Simulation summary

- rhombohedral VCo$_3$Si$_4$ (R3, rhombohedral): GFN1-xTB (tight binding) wavenumber of the lowest-lying optical phonon at the Brillouin zone centre (negative if imaginary) 112.3 cm-1
- orthorhombic MgIr$_3$ (Imm2, orthorhombic), under biaxial strain of -2.25% in the (001) plane: DFT-r2SCAN wavenumber of the lowest-lying optical phonon at the Brillouin zone centre (negative if imaginary) 123.3 cm-1
- tetragonal CaHgZn$_2$Te$_4$ (I$\bar{4}$, tetragonal): DFT-PBEsol wavenumber of the lowest-lying optical phonon at the Brillouin zone centre (negative if imaginary) 27.71 cm-1
- orthorhombic K$_2$MgH$_3$F (Immm, orthorhombic), at 3 GPa: r²SCAN+D4 wavenumber of the lowest-lying optical phonon at the Brillouin zone centre (negative if imaginary) 123.8 cm-1, average electronic part of the relative permittivity 2.675, zero-frequency electronic refractive index (directional average) 1.635
- orthorhombic Ti$_2$CuAl$_5$ (Cmmm, orthorhombic): EAM (force field) wavenumber of the lowest-lying optical phonon at the Brillouin zone centre (negative if imaginary) 98.90 cm-1
- MgTiIrZn (F-43m): BLYP wavenumber of the lowest-lying optical phonon at the Brillouin zone centre (negative if imaginary) 95.04 cm-1
- orthorhombic TiNb$_2$C$_2$ (Immm, orthorhombic): DFT-PBEsol wavenumber of the lowest-lying optical phonon at the Brillouin zone centre (negative if imaginary) 209.3 cm-1
- stannite-type CZGeS, [001] axis strained uniaxially by +0.8%: MACE-MPA-0+D3(BJ) (machine-learned potential) wavenumber of the lowest-lying optical phonon at the Brillouin zone centre (negative if imaginary) 72.82 cm-1
- tetragonal ordered In$_{0.5}$Al$_{0.5}$Te (I4/mcm, tetragonal): DFT-PBEsol wavenumber of the lowest-lying optical phonon at the Brillouin zone centre (negative if imaginary) -34.51 cm-1
- rhombohedral MoRu$_4$Co (R3, rhombohedral), biaxially strained by +1.6% in the (0001) plane, cell otherwise fixed: DFT-r2SCAN wavenumber of the lowest-lying optical phonon at the Brillouin zone centre (negative if imaginary) 137.5 cm-1
- hexagonal TaFeB$_4$ (P6/mmm, hexagonal): PET-OMat-S (machine-learned potential) wavenumber of the lowest-lying optical phonon at the Brillouin zone centre (negative if imaginary) -149.5 cm-1
- tetragonal Li$_2$SrSiS$_4$ (I$\bar{4}$2m, tetragonal): DFT-PBEsol wavenumber of the lowest-lying optical phonon at the Brillouin zone centre (negative if imaginary) 108.5 cm-1, average electronic part of the relative permittivity 4.859, zero-frequency electronic refractive index (directional average) 2.204, linear birefringence (e-ray index minus o-ray index) -0.003